Simulation summary

DFT (PBEsol) predicts that NiGd<sub>2</sub>PbO<sub>5</sub> (space group Immm) has a unit cell volume of 239.5 Å³, a number of atoms in the cell of 18 and a volume per atom of 13.31 Å³.
DFT (PBEsol) gives Cu<sub>6</sub>TiIr (space group P4/mmm) a unit cell volume of 99.00 Å³, a number of formula units Z of 1 and a volume per atom of 12.37 Å³.
BLYP gives SnAgRhZr (space group F-43m) a unit cell volume (Z = 4) of 312.8 Å³ and a volume per atom of 19.55 Å³.
DFT (PBEsol) gives Al<sub>2</sub>InAs<sub>2</sub>Sb (space group Imm2) a unit cell volume (Z = 2) of 317.4 Å³ and a volume per atom of 26.45 Å³.